First-principles data

## LaAu6Al3 (P1, no. 1)
r2SCAN meta-GGA results
reflectance at 450 nm: 55 %
reflectance at 550 nm: 59 %
reflectance at 633 nm: 63 %
reflectance at 650 nm: 64 %

## ZrPdPtAl (F-43m)
r2SCAN meta-GGA results
reflectance at 450 nm: 30 %
reflectance at 550 nm: 40 %
reflectance at 633 nm: 42 %
reflectance at 650 nm: 43 %

## Zr4SnC2Te (P-6m2)
r2SCAN meta-GGA results
reflectance at 450 nm: 42 %
reflectance at 550 nm: 47 %
reflectance at 633 nm: 47 %
reflectance at 650 nm: 48 %

## YZr2 (Cmcm)
r2SCAN meta-GGA results
reflectance at 450 nm: 58 %
reflectance at 550 nm: 59 %
reflectance at 633 nm: 60 %
reflectance at 650 nm: 60 %

## SrPt4In (F-43m, no. 216)
r2SCAN meta-GGA results
reflectance at 450 nm: 63 %
reflectance at 550 nm: 60 %
reflectance at 633 nm: 57 %
reflectance at 650 nm: 56 %

## La6Ge2AsSe3 (C2/m, no. 12)
r2SCAN+rVV10 results
reflectance at 450 nm: 32 %
reflectance at 550 nm: 28 %
reflectance at 633 nm: 29 %
reflectance at 650 nm: 29 %

## Ca2InBiSb (P2_1/m, no. 11)
r2SCAN+rVV10 results
reflectance at 450 nm: 39 %
reflectance at 550 nm: 41 %
reflectance at 633 nm: 47 %
reflectance at 650 nm: 47 %

## Pt5CdAs (P4/mmm)
r2SCAN meta-GGA results
reflectance at 450 nm: 61 %
reflectance at 550 nm: 66 %
reflectance at 633 nm: 66 %
reflectance at 650 nm: 66 %

## HfTiBiAs (P-6m2, no. 187)
r2SCAN meta-GGA results
reflectance at 450 nm: 52 %
reflectance at 550 nm: 47 %
reflectance at 633 nm: 47 %
reflectance at 650 nm: 46 %

## Sc4RuTe (P2_1/m, no. 11)
r2SCAN meta-GGA results
reflectance at 450 nm: 45 %
reflectance at 550 nm: 45 %
reflectance at 633 nm: 46 %
reflectance at 650 nm: 46 %

## AuAsSe (P1, no. 1)
r2SCAN meta-GGA results
reflectance at 450 nm: 40 %
reflectance at 550 nm: 45 %
reflectance at 633 nm: 48 %
reflectance at 650 nm: 49 %

## MoNi6Zn (P4/mmm, no. 123)
r2SCAN meta-GGA results
reflectance at 450 nm: 67 %
reflectance at 550 nm: 68 %
reflectance at 633 nm: 68 %
reflectance at 650 nm: 69 %

## PdAg2Zn6 (P-62m, no. 189)
r2SCAN meta-GGA results
reflectance at 450 nm: 61 %
reflectance at 550 nm: 63 %
reflectance at 633 nm: 75 %
reflectance at 650 nm: 77 %

## B2 CoGa
r2SCAN meta-GGA results
reflectance at 450 nm: 42 %
reflectance at 550 nm: 47 %
reflectance at 633 nm: 49 %
reflectance at 650 nm: 49 %

## Pt6CuSn (Fm-3m, no. 225)
r2SCAN meta-GGA results
reflectance at 450 nm: 61 %
reflectance at 550 nm: 65 %
reflectance at 633 nm: 65 %
reflectance at 650 nm: 64 %

## YPbSn (Cmcm)
r2SCAN meta-GGA results
reflectance at 450 nm: 56 %
reflectance at 550 nm: 57 %
reflectance at 633 nm: 63 %
reflectance at 650 nm: 63 %

## Hf2CrZn (P4/mmm, no. 123)
r2SCAN meta-GGA results
reflectance at 450 nm: 50 %
reflectance at 550 nm: 50 %
reflectance at 633 nm: 51 %
reflectance at 650 nm: 51 %

## HfTiSi2 (P21/m)
r2SCAN meta-GGA results
reflectance at 450 nm: 45 %
reflectance at 550 nm: 47 %
reflectance at 633 nm: 50 %
reflectance at 650 nm: 51 %

## Sc2CuAg (Fm-3m, no. 225)
r2SCAN meta-GGA results
reflectance at 450 nm: 34 %
reflectance at 550 nm: 32 %
reflectance at 633 nm: 46 %
reflectance at 650 nm: 48 %

## Ni10GaB3 (Fm-3m, no. 225)
r2SCAN meta-GGA results
reflectance at 450 nm: 46 %
reflectance at 550 nm: 56 %
reflectance at 633 nm: 58 %
reflectance at 650 nm: 58 %

## InHfS2 (R-3m, no. 166)
r2SCAN meta-GGA results
reflectance at 450 nm: 36 %
reflectance at 550 nm: 26 %
reflectance at 633 nm: 50 %
reflectance at 650 nm: 53 %

## Ag15InSn4 (P4/mmm)
r2SCAN meta-GGA results
reflectance at 450 nm: 62 %
reflectance at 550 nm: 69 %
reflectance at 633 nm: 84 %
reflectance at 650 nm: 86 %

## SrMgZn (P2_1/c, no. 14)
r2SCAN meta-GGA results
reflectance at 450 nm: 63 %
reflectance at 550 nm: 70 %
reflectance at 633 nm: 74 %
reflectance at 650 nm: 74 %

## Ta5Ru6Pd (Immm)
r2SCAN meta-GGA results
reflectance at 450 nm: 57 %
reflectance at 550 nm: 57 %
reflectance at 633 nm: 56 %
reflectance at 650 nm: 56 %

## TiIr3Ga2 (P4/mmm)
r2SCAN meta-GGA results
reflectance at 450 nm: 46 %
reflectance at 550 nm: 50 %
reflectance at 633 nm: 51 %
reflectance at 650 nm: 52 %

## CaZnSi2 (Cmcm, no. 63)
r2SCAN meta-GGA results
reflectance at 450 nm: 46 %
reflectance at 550 nm: 52 %
reflectance at 633 nm: 57 %
reflectance at 650 nm: 58 %

## Ca2Pt6As (C2/m)
r2SCAN meta-GGA results
reflectance at 450 nm: 52 %
reflectance at 550 nm: 54 %
reflectance at 633 nm: 61 %
reflectance at 650 nm: 62 %

## La4RhSe3 (Cmmm, no. 65)
r2SCAN+rVV10 results
reflectance at 450 nm: 34 %
reflectance at 550 nm: 25 %
reflectance at 633 nm: 28 %
reflectance at 650 nm: 29 %

## Ba2SrAg6 (P6/mmm, no. 191)
r2SCAN meta-GGA results
reflectance at 450 nm: 54 %
reflectance at 550 nm: 61 %
reflectance at 633 nm: 60 %
reflectance at 650 nm: 60 %

## La2IrPtZn (P4/nmm, no. 129)
r2SCAN meta-GGA results
reflectance at 450 nm: 50 %
reflectance at 550 nm: 50 %
reflectance at 633 nm: 56 %
reflectance at 650 nm: 56 %

## Chevrel-phase AgMo6Se8
r2SCAN meta-GGA results
reflectance at 450 nm: 40 %
reflectance at 550 nm: 44 %
reflectance at 633 nm: 41 %
reflectance at 650 nm: 41 %

## MgHf3Ir4 (R-3m, no. 166)
r2SCAN meta-GGA results
reflectance at 450 nm: 36 %
reflectance at 550 nm: 40 %
reflectance at 633 nm: 47 %
reflectance at 650 nm: 48 %